First-principles data

Formula  Symmetry  Functional  Remark  Result
BaCaS2  P63/mmc  r2SCAN+rVV10  -  energy above the ground-state hull 62 meV/atom; E_coh per atom 5.05 eV/atom; density ρ 3.69 g/cm3
Pb5Mg  P-62m, No. 189  SevenNet-0 (machine-learned potential)  without LO-TO splitting  highest optical phonon frequency at Γ 101 cm⁻¹